First-principles data

monoclinic GdV(PO4)2 [C2], temp. 600 K; r²SCAN+U; wavenumber below which vibrational modes carry 50% of the heat current 66 cm⁻¹; wavenumber below which vibrational modes carry 90% of the heat current 453 cm⁻¹
orthorhombic CaMg3O4 [Pmmm], temp. 300 K; r2SCAN; wavenumber below which vibrational modes carry 50% of the heat current 112 cm⁻¹; wavenumber below which vibrational modes carry 90% of the heat current 346 cm⁻¹
tetragonal SrGaAlS4 [P4/nbm], temp. 600 K; r2SCAN; wavenumber below which vibrational modes carry 50% of the heat current 65 cm⁻¹; wavenumber below which vibrational modes carry 90% of the heat current 199 cm⁻¹
rhombohedral Ca2BiSbO6 [R3], temp. 300 K; r2SCAN; wavenumber below which vibrational modes carry 50% of the heat current 51 cm⁻¹; wavenumber below which vibrational modes carry 90% of the heat current 173 cm⁻¹
trigonal Nb3SBr7 [P3m1], temp. 300 K; r²SCAN+rVV10; wavenumber below which vibrational modes carry 50% of the heat current 35 cm⁻¹; wavenumber below which vibrational modes carry 90% of the heat current 83 cm⁻¹
orthorhombic MgMoO4 [Cmcm], temp. 300 K; r2SCAN; wavenumber below which vibrational modes carry 50% of the heat current 83 cm⁻¹; wavenumber below which vibrational modes carry 90% of the heat current 242 cm⁻¹
orthorhombic Na2AgAs [Cmcm], temp. 300 K; r2SCAN; wavenumber below which vibrational modes carry 50% of the heat current 42 cm⁻¹; wavenumber below which vibrational modes carry 90% of the heat current 123 cm⁻¹
triclinic Ca4TiN4 [P-1], temp. 600 K; r2SCAN; wavenumber below which vibrational modes carry 50% of the heat current 74 cm⁻¹; wavenumber below which vibrational modes carry 90% of the heat current 256 cm⁻¹